GGA-PBEsol gives CdHgZn2Se4 (P-42m) (+4.5% shear, axes [110] and [001]) a softest optical mode frequency at q = 0 (negative if unstable) of 30.34 cm⁻¹. r²SCAN predicts that Hf4CuInN2 (P-6m2) has a density of states at the Fermi level of 0.40 per eV per atom. r²SCAN gives Ti3VC2Sb2 (P3m1) a plasma energy of 4.25 eV, an rms band velocity at the Fermi level of 4.89 ×10⁵ m/s, a ρ·λ of 13.8 ×10⁻¹⁶ Ω m², a minimum plasma frequency of 2.77 eV, a maximum Drude plasma frequency of 4.82 eV and a ρλ along the most favorable axis of 10.7 ×10⁻¹⁶ Ω m². r2SCAN with HSE06 band edges gives a S-on-Zn antisite (S_{Zn}) in Zn2SeS (P3m1) (Wyckoff position 1b at (1/3, 2/3, 0.48)) (remark: further charges may be stable) a number of unpaired electrons in the 0 charge state of 0.00, a number of unpaired electrons in the -1 charge state of 1 and a number of unpaired electrons in the -2 charge state of 0.00. r²SCAN gives Sr3Ge4Si2 (C2/m) a plasma energy of 3.69 eV, an rms band velocity at the Fermi level of 6.26 ×10⁵ m/s, a ρ·λ of 23.6 ×10⁻¹⁶ Ω m², a minimum plasma frequency of 2.84 eV, a maximum Drude plasma frequency of 4.52 eV and a ρλ along the most favorable axis of 16.1 ×10⁻¹⁶ Ω m². r2SCAN+rVV10 predicts that Ba3LaZr2Ti2N8 (Pm) has a shear modulus of elasticity of 56 GPa and a Young modulus of 146 GPa. r²SCAN gives a neutral Cu-on-La antisite (Cu_{La}) in LaCu2GeSi (I4mm) (25 atoms per supercell) an average outward movement of the atoms coordinating the defect site of -0.004 Å and a displacement d_max of the most displaced host atom of 0.064 Å. vdW-DF-C09 gives the RhCu5(100) surface (Cmmm) (5.5 Å thick film) (remark: doubtful) an electron work function of 4.93 eV. r2SCAN+rVV10 gives Mn2VS3 (Immm) a computed smallest direct gap of 1.67 eV. r²SCAN gives the perovskite ZnGeO3(001) surface (Pnma) (7.5 Å thick film) an E_vac − E_VBM of 7.31 eV. r²SCAN gives Ga2SnO4 (Ama2) a Ga RMS displacement per axis at 0 K of 0.040 Å, a Sn RMS displacement per axis at 0 K of 0.040 Å and an O RMS displacement per axis at 0 K of 0.062 Å. r²SCAN predicts that a neutral O-site vacancy (V_{O}) in orthorhombic Sr2ScGaO5 has a change in net magnetic moment per vacancy of 0.00 Bohr magnetons. r2SCAN+rVV10 predicts that ZrTeSeS (P2_1/m) has a mean atoms-in-molecules (AIM) charge on Zr of 2.00 e, a mean atoms-in-molecules (AIM) charge on Te of -0.15 e, a mean atoms-in-molecules (AIM) charge on Se of -0.69 e and a mean atoms-in-molecules (AIM) charge on S of -1.15 e. r²SCAN gives Al8SiO14 (Pmc2_1) (remark: signs depend on the cell's orientation) a r51^ion of -0.06 pm/V, a r23^ion of 0.00 pm/V, a r42^ion of 0.18 pm/V and a r13^ion of 0.02 pm/V. r²SCAN gives Y2AgGa (Fm-3m) a density of states at the Fermi level of 0.57 per eV per atom. r²SCAN gives Y2Pt4Ge3Si (P-4m2) an interband part of Im ε(ω) at a photon energy of 0.5 eV of 46, an interband part of Im ε(ω) at a photon energy of 0.75 eV of 29, an interband part of Im ε(ω) at a photon energy of 1 eV of 25, an interband part of Im ε(ω) at a photon energy of 1.25 eV of 22, an interband part of Im ε(ω) at a photon energy of 1.5 eV of 15 and an interband part of Im ε(ω) at a photon energy of 2 eV of 12.